Simulation summary

orthorhombic PbPt2O6 (Pbcn, orthorhombic)
functional: r²SCAN
conventional cell volume: 421.9 Å³
number of atoms in the cell: 36

orthorhombic Au3Ag (Cmmm, orthorhombic)
functional: r2SCAN+D3(BJ)-ATM+SOC
cell volume V (8 atoms): 137.0 Å³

rhombohedral ordered ZnS0.5Se0.5 (R3m, rhombohedral)
functional: GGA-PBEsol
unit-cell volume (hexagonal axes, 12 atoms): 249.5 Å³
volume per atom: 20.79 Å³

W2S3Se (P21/m)
functional: r2SCAN+D3(BJ)
conventional cell volume (12 atoms): 223.9 Å³

orthorhombic LiNbB4 (Pmmm, orthorhombic)
functional: r²SCAN
unit cell volume (6 atoms): 53.10 Å³

rhombohedral Ca2Zn5O7 (R3m, rhombohedral)
functional: vdW-DF-cx
conventional cell volume (hexagonal axes): 560.6 Å³
number of atoms in the cell: 42

monoclinic ordered InTe0.5Se0.25S0.25 (Cm, monoclinic)
functional: PET-MAD-S 1.6+D3(BJ) (machine-learned potential)
conventional cell volume: 499.8 Å³
number of atoms in the cell: 16

shandite-type Pd3Pb2Se2
functional: r²SCAN
unit cell volume (hexagonal axes): 457.2 Å³
number of formula units Z: 3

LaCuH (P4/mmm)
functional: r²SCAN
volume of the unit cell (Z = 1): 49.83 Å³

monoclinic CaMg4V3O12 (Cc, monoclinic)
functional: r2SCAN+U
cell volume V: 912.0 Å³
number of formula units Z: 4
volume per atom: 11.40 Å³

Zn4SeTe3 (R3m)
functional: PBEsol+D3(BJ)+U
cell volume (hexagonal axes): 599.1 Å³
number of atoms in the cell: 24

orthorhombic MoGaO4 (Cmmm, orthorhombic)
functional: GGA-PBEsol
conventional cell volume (Z = 2): 125.0 Å³

CaMgRh2N2 (Fmmm)
functional: MS-B86bl
volume of the unit cell (Z = 8): 708.9 Å³
volume per atom: 14.77 Å³

trigonal SnPtS2Se2 (P3m1, trigonal)
functional: PBE+D3(BJ)
unit cell volume: 131.6 Å³
number of formula units Z: 1

cubic BaSrMgWO6 (F-43m, cubic)
functional: r²SCAN
unit-cell volume (Z = 4): 515.2 Å³
volume per atom: 12.88 Å³

monoclinic Y4Mg3Fe2 (P2/m, monoclinic)
functional: r²SCAN
volume of the conventional unit cell (9 atoms): 222.8 Å³
volume per atom: 24.75 Å³

Mn2Rh4PtAlB2 (Pmc21)
functional: r²SCAN
unit cell volume (Z = 2): 252.6 Å³

rhombohedral PbMoF6 (R-3m, rhombohedral)
functional: r²SCAN
conventional cell volume (hexagonal axes, 24 atoms): 332.1 Å³

tetragonal ordered AlP0.5As0.25Sb0.25 (P-42m, tetragonal)
functional: LDA
cell volume V (8 atoms): 180.3 Å³

CuSe (C2/m)
functional: r2SCAN+rVV10
unit-cell volume: 139.9 Å³
number of formula units Z: 4

SiGe (Amm2)
functional: PET-MAD-S 1.6 (machine-learned potential)
unit cell volume: 342.4 Å³
number of formula units Z: 8

tetragonal Ta3VCr8 (P-4m2, tetragonal)
functional: GGA-PBEsol
conventional cell volume: 157.5 Å³
number of formula units Z: 1

Cs2TiF6 (P-3m1)
functional: GGA-PBEsol
cell volume V (9 atoms): 163.1 Å³

trigonal Si3Ge2Sn (P3m1, trigonal)
functional: GGA-PBE
unit-cell volume: 143.8 Å³
number of formula units Z: 1